Calculated properties

Compound	Symmetry	Functional	Result
Ir1 O4 Ru1	Pmn21	SevenNet-0 (machine-learned potential)	unit cell volume 130.9 Å³; number of atoms in the cell 12
Cu1 Ni3	Cmmm	EAM (force field)	volume of the conventional unit cell 92.40 Å³; number of formula units Z 2
Rh2 Si1	Pnma	HSE06	unit cell volume (Z = 4) 155.3 Å³
Nb2Br8Cl	P-1	r2SCAN+rVV10	cell volume V (Z = 1) 360.4 Å³
N2 Sr1 Zr1	I-42d	r2SCAN-L	cell volume (Z = 4) 285.8 Å³
Pd1 Sn2	Fm-3m	PBEsol	volume of the unit cell 267.5 Å³; number of atoms in the cell 12
Cs2 Ge1 S3	C2/m	r2SCAN+rVV10	unit cell volume (24 atoms) 800.9 Å³
Zn2Ti3O8	P-1	PBE0	conventional cell volume (26 atoms) 276.6 Å³
Co1 H5 Mg2	I4mm	r²SCAN	unit cell volume 128.0 Å³; number of atoms in the cell 16
Cu2 Si1	Immm	rVV10	conventional cell volume 75.80 Å³; number of atoms in the cell 6
Ga1 P1	-	PBEsol	cell volume V (Z = 4) 164.9 Å³
CaSi2	Fm-3m	LDA	unit cell volume 268.2 Å³; number of atoms in the cell 12; volume per atom 22.35 Å³
Mg1 Pt2 Si2 Sr1	P-3m1	PET-OMAD-S (machine-learned potential)	unit cell volume 113.0 Å³; number of formula units Z 1; volume per atom 18.83 Å³
MgZnO2	P3m1	vdW-DF-cx	unit-cell volume 115.5 Å³; number of formula units Z 3
Al1 Ga1 S3	R3c	PBEsol	conventional cell volume (hexagonal axes) 528.8 Å³; number of atoms in the cell 30; volume per atom 17.63 Å³
Ni9S8	C222	r²SCAN	unit cell volume 950.6 Å³; number of atoms in the cell 68; volume per atom 13.98 Å³
L12 PdAu3	-	PET-MAD-S 1.6 (machine-learned potential)	cell volume V (4 atoms) 68.32 Å³
B2 Ba1 Ni2 O7	Cmcm	PBE+U	unit-cell volume (48 atoms) 602.9 Å³
Au2 Cs2 Se3	C2/c	r2SCAN+rVV10	volume of the conventional unit cell (Z = 4) 924.6 Å³
Co1 Mn1	Pm-3m	PBEsol	unit-cell volume (Z = 1) 22.34 Å³; volume per atom 11.17 Å³
As3 Cd2 Ge2 N1	C2	r²SCAN	conventional cell volume (16 atoms) 345.6 Å³
Ga1 N2 O8 Sc1	P-4	r²SCAN	volume of the conventional unit cell 143.7 Å³; number of formula units Z 1
Cs2RuI2F4	C2/m	r2SCAN+rVV10	cell volume V 496.6 Å³; number of atoms in the cell 18
alpha-Mg3Bi2	P-3m1	HSE06+D3	unit-cell volume 129.9 Å³; number of formula units Z 1